First-principles data

[r2SCAN+rVV10 shifted to the HSE06 gap] RaEuCl4 (P4/mmm): direct absorption onset at α = 1 μm⁻¹ = 3.84 eV, computed optical absorption onset relative to E_g = 0.38 eV, direct absorption onset at α = 10 μm⁻¹ = 4.76 eV, direct absorption coefficient at 589 nm = 0.00 per μm, ideal solar cell efficiency for a 0.5 μm thick absorber with direct absorption only = 0.4 %
[r2SCAN+U shifted to the HSE06 gap] MgScMoO4 (Imma): direct absorption onset at α = 1 μm⁻¹ = 3.28 eV, computed optical absorption onset relative to E_g = 0.15 eV, direct absorption onset at α = 10 μm⁻¹ = 3.63 eV, direct absorption coefficient at 589 nm = 0.00 per μm, ideal solar cell efficiency for a 0.5 μm thick absorber with direct absorption only = 2.2 %
[r2SCAN+rVV10 shifted to the HSE06 gap] Na2Sn3Cl8 (C2/m): direct absorption onset at α = 1 μm⁻¹ = 3.66 eV, computed optical absorption onset relative to E_g = 0.09 eV, direct absorption onset at α = 10 μm⁻¹ = 4.37 eV, direct absorption coefficient at 589 nm = 0.00 per μm, ideal solar cell efficiency for a 0.5 μm thick absorber with direct absorption only = 0.7 %
[r2SCAN+rVV10 shifted to the HSE06 gap] C6H7NS (Pc): direct absorption onset at α = 1 μm⁻¹ = 3.71 eV, computed optical absorption onset relative to E_g = 0.05 eV, direct absorption onset at α = 10 μm⁻¹ = 4.17 eV, direct absorption coefficient at 589 nm = 0.00 per μm, ideal solar cell efficiency for a 0.5 μm thick absorber with direct absorption only = 0.5 %
[r2SCAN shifted to the HSE06 gap+SOC] Pb2BrCl3 (P3m1): direct absorption onset at α = 1 μm⁻¹ = 3.27 eV, computed optical absorption onset relative to E_g = 0.22 eV, direct absorption onset at α = 10 μm⁻¹ = 3.91 eV, direct absorption coefficient at 589 nm = 0.00 per μm, ideal solar cell efficiency for a 0.5 μm thick absorber with direct absorption only = 2.2 %
[r2SCAN shifted to the HSE06 gap] Na2UTiO6 (R3): direct absorption onset at α = 1 μm⁻¹ = 4.09 eV, computed optical absorption onset relative to E_g = 0.05 eV, direct absorption onset at α = 10 μm⁻¹ = 4.68 eV, direct absorption coefficient at 589 nm = 0.00 per μm, ideal solar cell efficiency for a 0.5 μm thick absorber with direct absorption only = 0.0 %
[r2SCAN+U shifted to the HSE06 gap] PbCo2F8 (I-42m): direct absorption onset at α = 1 μm⁻¹ = 3.19 eV, computed optical absorption onset relative to E_g = 0.23 eV, direct absorption onset at α = 10 μm⁻¹ = 4.23 eV, direct absorption coefficient at 589 nm = 0.00 per μm, ideal solar cell efficiency for a 0.5 μm thick absorber with direct absorption only = 2.5 %
[r2SCAN shifted to the HSE06 gap] MgZr2F10 (C2/c): direct absorption onset at α = 1 μm⁻¹ = 8.44 eV, computed optical absorption onset relative to E_g = 0.20 eV, direct absorption onset at α = 10 μm⁻¹ = 8.78 eV, direct absorption coefficient at 589 nm = 0.00 per μm, ideal solar cell efficiency for a 0.5 μm thick absorber with direct absorption only = 0.0 %